Simulation summary

crystal  symmetry  theory  result
EuO₄Re  Cmcm, no. 63  DFT-r2SCAN  conventional cell volume (Z = 4) 320.6 Å³; volume per atom 13.36 Å³
GeSn  P3m1, no. 156  DFT-PBEsol  conventional cell volume 228.6 Å³; number of formula units Z 4; volume per atom 28.57 Å³
AuCoSn₂  P3̄m1, no. 164  DFT-PBE  conventional cell volume 81.16 Å³; number of atoms in the cell 4
B₆CoGa₅O₁₈  P321, no. 150  DFT-r2SCAN  conventional cell volume 506.4 Å³; number of formula units Z 2
P₂Sr  P2₁/m, no. 11  DFT-r2SCAN  conventional cell volume (Z = 2) 138.7 Å³
Ag₂BiGaSe₄  I4̄, no. 82  DFT-PBEsol  conventional cell volume (Z = 2) 439.1 Å³
B2 LaMg  Pm-3m  DFT-PBEsol  conventional cell volume 59.76 Å³; number of atoms in the cell 2
Ac₂As₆Ca₃U  C2/m, no. 12  r2SCAN+rVV10  conventional cell volume 675.1 Å³; number of formula units Z 2
Cu₂Mg₃Tl  P4/mmm, no. 123  DFT-HSE06  conventional cell volume (Z = 1) 111.1 Å³
MoTaW₂  F4̄3m, no. 216  DFT-r2SCAN  conventional cell volume (Z = 4) 259.8 Å³
AlB₂CoO₆  R3̄, no. 148  DFT-r2SCAN  conventional cell volume (hexagonal axes, Z = 3) 236.4 Å³
ordered BiSbSe₁.₅Te₁.₅  Cm, no. 8  SevenNet-0+D3(BJ) (machine-learned potential)  conventional cell volume 596.6 Å³; number of atoms in the cell 20